Simulation summary

Q: What does SevenNet-0+D3(BJ) (machine-learned potential) give for CsLiAg2Te2 in P-3m1?
A: The lowest optical phonon frequency at Γ (imaginary shown as negative) is 23.55 1/cm.

Task: estimate the HSE06 result for LiMgPtAs in F-43m, No. 216.
Answer: enthalpy of formation -0.7 eV/atom

Q: What does r²SCAN give for Dy2InGe2 in P4/mbm, No. 127?
A: The volume-specific absorption cross-section σ_abs/V of a small sphere in H₂O (400–700 nm) is 12 μm²/μm³ and the volume-specific absorption cross-section σ_abs/V of a small sphere in H₂O (700–1350 nm) is 4.5 μm²/μm³.

Task: estimate the r²SCAN result for NbP in P-6m2, No. 187.
Answer: ε″ (interband, 3 eV) 15 and ε″ (interband, 5 eV) 16

Q: What does r²SCAN give for CaCu3Mn2Ru2O12 in Pn-3, No. 201?
A: The cell volume per atom is 10 Å3/atom.

Task: estimate the r2SCAN+rVV10 result for SnTe in Pnma, No. 62.
Answer: average phonon frequency of the Sn atoms 83 1/cm and average phonon frequency of the Te atoms 91 1/cm

Task: estimate the r²SCAN result for PtGeSe in P2_1/c, No. 14.
Answer: calculated band gap 0.0 eV

Task: estimate the r2SCAN+rVV10 result for I41/amd Sn(110) on Pnma BaCu2Se2(001) (remark: this method failed a lab check: work of separation).
Answer: ideal work of separation 1.33 J/m2

Task: estimate the r2SCAN+rVV10 result for OsAl15Bi8As8 in C2, No. 5.
Answer: elastic shear modulus 26 GPa and Young modulus 69 GPa

Q: What does r²SCAN give for Mg2IrIn3 in P6_3/mmc, No. 194?
A: The Vzz at the Mg nucleus is 0.05 ×10²¹ V/m², the electric field gradient asymmetry η at the magnesium nucleus is 0.00, the magnitude of CQ(Mg) is 0.238 MHz, the position of the highest-frequency peak in the magnesium NQR spectrum is 0.071 MHz, the Vzz at the In nucleus is -13.3 ×10²¹ V/m² and the electric field gradient asymmetry η at the indium nucleus is 0.86.

Q: What does r2SCAN+rVV10 shifted to the HSE06 gap give for KPbTbBr6 in P-31c, No. 163 (remark: 4f levels left out)?
A: The photon energy hν at the 1 per micron onset of direct absorption is 5.15 eV, the calculated blueshift of the absorption onset from the bandgap is 0.14 eV, the photon energy hν at the 10 per micron onset of direct absorption is 5.15 eV, the α at 589 nm (direct transitions only) is 0.00 per μm and the ideal PCE at 0.5 μm absorber thickness (direct transitions only) is 0.0 %.

Task: estimate the HSE06 result for the (11-20) surface of AlPO4-31 in R-3 (ending in O over AlPO, from the bulk band edges).
Answer: surface ionization potential (IP) 9.6 eV

Task: estimate the r2SCAN+rVV10 result for non-crystalline Si–O–Sr (24.1 at.% Si, 62 at.% O and 13.9 at.% Sr) (remark: a learned potential made the glass).
Answer: density d 3.25 g/cm³

Q: What does r2SCAN+U give for LiCrW2O8 in C2/c, No. 15 (T = 600 K)?
A: The third-order force as a percentage of the second-order force for classical thermal displacements is 19, the four-phonon scattering as a percentage of all scattering of heat-carrying phonons is 13 and the coherence contribution to lattice thermal conductivity in percent is 24.

Task: estimate the r2SCAN+rVV10 result for Zr2Ga3 in Fdd2, No. 43.
Answer: ωp,mid/ωp,max (principal values) 0.78, flat-surface solar absorptance 47 %, −ε1/ε2 at 800 nm 0.00, R(800 nm) 53 % and reflectance contrast between polarisations at 800 nm 5 points

Q: What does r2SCAN shifted to the HSE06 gap give for LaAcO2(O2) in Cm, No. 8?
A: The long-wavelength refractive index is 1.93, the optical dielectric constant is 3.72, the real refractive index (589 nm) is 1.96, the birefringence Δn at long wavelengths is 0.086, the optical anisotropy Δn (589 nm) is 0.093 and the Abbe number (νd) is 44.

Q: What does r²SCAN give for the (011) face of CuPO3F in P-1, No. 2 (top layer F, then O, from the bulk band edges)?
A: The surface electron affinity χ is 6.1 eV.

Q: What does vdW-DF2 give for Rh3Ga in Pm-3m, No. 221?
A: The lowest optical phonon frequency at Γ (imaginary shown as negative) is 109.9 1/cm.

Q: What does r²SCAN give for LiGdCu2F8 in I222, No. 23?
A: The magnetic moment is 0.4 Bohr magnetons per atom.

Q: What does r²SCAN give for ZrTiC in C2/m, No. 12?
A: The elastic stiffness C46 is 12.0 GPa.

Q: What does r²SCAN give for AgMo6Se4S4 in P1, No. 1?
A: The average Bader volume per Ag atom is 20.6 Å3, the average Bader volume per Mo atom is 13.6 Å3, the average Bader volume per Se atom is 26.3 Å3 and the average Bader volume per S atom is 22.5 Å3.

Q: What does r2SCAN+rVV10 give for Li4GaBr5 in P3m1, No. 156?
A: The me* (∥ ab) is 0.97 mₑ.

Q: What does HSE06 give for K5HBr4 in I4/mmm, No. 139?
A: The calculated band gap is 4.3 eV.

Task: estimate the r²SCAN result for AlAsO4 in P3121.
Answer: hole effective mass in the ab plane 18 mₑ and hole effective mass along [001] 4.7 mₑ